First-principles data

## Zn$_{3}$O(SO$_{4}$)$_{2}$ (zinc oxysulfate) [#11]
r2SCAN results
average electron effective mass: 0.46 m_0

## MgSbSe$_{2}$Br [#12]
r2SCAN+rVV10 results
average electron effective mass: 0.36 m_0

## RbK₂GeF₈ [P2/m, no. 10]
r2SCAN results
average electron effective mass: 34.00 m_0

## K$_{2}$AcIO$_{6}$ [#225]
r2SCAN results
average electron effective mass: 0.54 m_0

## C$_{4}$H$_{3}$N$_{3}$O [#33]
r2SCAN+rVV10 results
average electron effective mass: 3.50 m_0

## C4H9PO4S [Pc], +3% uniaxial strain along [001]
HSE06+D3(BJ) results
remark: doubtful
average electron effective mass: 1.92 m_0

## Sr$_{3}$B$_{2}$S$_{6}$ [#12]
r2SCAN results
average electron effective mass: 1.10 m_0

## CuAuAl$_{2}$O$_{4}$ [#187], (1,1) superlattice
r2SCAN results
average electron effective mass: 0.72 m_0

## TlAgCu$_{2}$F$_{8}$ [#97]
r2SCAN results
average electron effective mass: 0.67 m_0

## SrYAuSe$_{3}$ [#63]
r2SCAN+rVV10 results
average electron effective mass: 0.50 m_0

## RbCu$_{2}$SnCl$_{8}$ [#2]
r2SCAN+rVV10 results
average electron effective mass: 13.00 m_0

## P11H3 [Cm]
r2SCAN+rVV10 results
average electron effective mass: 0.69 m_0

## TiFeIrAl [F-43m]
PBEsol results
remark: doubtful: the gap is so narrow that the bands may be inverted
average electron effective mass: 0.34 m_0

## CsTlZrF$_{6}$ [#149]
r2SCAN results
average electron effective mass: 1.40 m_0

## MgCd2Zn5Te8 [P3m1]
r2SCAN results
average electron effective mass: 0.12 m_0

## In$_{2}$Ga$_{2}$S$_{3}$Se [#8]
HSE06+D3(BJ) results
average electron effective mass: 0.21 m_0

## Li$_{2}$CrSnF$_{6}$ [#1]
r2SCAN+U results
average electron effective mass: 2.70 m_0

## MnF$_{3}$ (manganese(III) fluoride) [#136]
r2SCAN+U results
average electron effective mass: 7.20 m_0

## Rb$_{3}$Na$_{2}$PbF$_{9}$ [#164]
r2SCAN results
average electron effective mass: 1.60 m_0

## KTaO3 [Pm-3m]
HSE06 results
average electron effective mass: 0.41 m_0
experiment: electron mass = 0.5 m_e (density-of-states, degenerate n-type, Schottky barrier tunnelling)

## Cs$_{2}$LaPuS$_{4}$ [#10]
r2SCAN+rVV10 results
average electron effective mass: 7.80 m_0

## SrMg$_{30}$CrO$_{32}$ [#123]
r2SCAN+U results
average electron effective mass: 0.42 m_0

## Nb$_{3}$SI$_{6}$Br [#156]
r2SCAN+rVV10 results
average electron effective mass: 1.40 m_0

## Rb2CuInCl6 [Fm-3m]
r2SCAN+rVV10 results
average electron effective mass: 0.27 m_0